First-principles data

crystal, symmetry, system, functional, work function [eV]
CuBe, Pm-3m, (210) surface, DFT (PBEsol), 4.7
Co₃Ga₄, R3̄m, "(0001) surface plane, 19.2 Å film", r2SCAN meta-GGA, 4.8